Computed values

InCu4Ti3 (P4/mmm, No. 123) by r²SCAN -> cell volume (8 atoms) 117.6 Å³, volume per atom 14.70 Å³
Ir2Ho (Fd-3m, No. 227) by HSE06+D3 -> cell volume (Z = 8) 405.1 Å³
orthorhombic PbCsBr3 by r²SCAN0 -> cell volume 806.4 Å³, number of atoms in the cell 20
U3Si2C2 (I4/mmm, No. 139) by HISS (remark: doubtful: it relaxed to a cell whose proportions differ from the given one's by over 8%) -> cell volume 251.9 Å³, number of atoms in the cell 14, volume per atom 17.99 Å³
PtSnO6C (P1, No. 1) by r²SCAN+rVV10 -> cell volume (18 atoms) 202.9 Å³, volume per atom 11.27 Å³
AlGaFe (Cm, No. 8) by r²SCAN -> cell volume (Z = 4) 158.3 Å³
ordered Cd0.5Mg0.5BrI (Pmm2, No. 25) by PBE+D3(BJ) -> cell volume (6 atoms) 214.7 Å³
TlAsF6 (R-3, No. 148) by r²SCAN -> cell volume (hexagonal axes) 363.8 Å³, number of atoms in the cell 24